We ran r2SCAN+rVV10 on CrAsSe4 in C2/m and found that its net magnetic moment is 2.27 μB per formula unit.
When Co3MnSe4 in Cm is calculated with r2SCAN+rVV10, the total magnetic moment is 2.0 μB/formula unit.
When BaCrO3 in P-3m1 is calculated with r2SCAN (remark: another spin order may be lower), the total magnetic moment is 1.00 μB per formula unit.
When Mn2FeIn in P4/mmm is calculated with AM05 (remark: another spin order may be lower), the total magnetization per formula unit is 7.45 μB.